trigonal AlCaGeH in #156, temperature: 300; self-consistent phonons (a learned potential corrected by r2SCAN, on DFT's structure as the potential relaxed it when warm); SCPH vibrational entropy S_vib at room temperature (r2SCAN-corrected potential) 94.8 J/(mol K); dynamical stabilization temperature (SCPH, r2SCAN-corrected potential) 0.0 K